DFT results

When pyrite-type RuS2 (Pa-3) is calculated with HSEsol, the unit-cell volume is 171.6 Å³, the number of atoms in the cell is 12 and the volume per atom is 14.30 Å³.
We ran PET-OMat-S (machine-learned potential) on tetragonal MoRu (P4/mmm) and found that its unit-cell volume (2 atoms) is 29.62 Å³.
We ran r2SCAN+D3(BJ) on rhombohedral MgI$_{2}$ (R-3m) and found that its unit-cell volume (hexagonal axes) is 310.4 Å³ and its number of formula units Z is 3.
We ran DFT-r2SCAN on CoTe (P63/mmc) and found that its unit-cell volume is 68.95 Å³ and its number of formula units Z is 2.
We ran DFT-PBE on CrN (I4/mmm) and found that its unit-cell volume is 35.40 Å³, its number of formula units Z is 2 and its volume per atom is 8.851 Å³.
We ran DFT-r2SCAN on Sr4Cd3AgIn4 (Pm) and found that its unit-cell volume (12 atoms) is 346.2 Å³.
When Ta11NbN12 (R32) is calculated with DFT-r2SCAN, the unit-cell volume (hexagonal axes) is 776.2 Å³, the number of formula units Z is 3 and the volume per atom is 10.78 Å³.
When orthorhombic LiRe$_{2}$N$_{4}$ (Pnnm) is calculated with DFT-r2SCAN, the unit-cell volume (14 atoms) is 148.8 Å³ and the volume per atom is 10.63 Å³.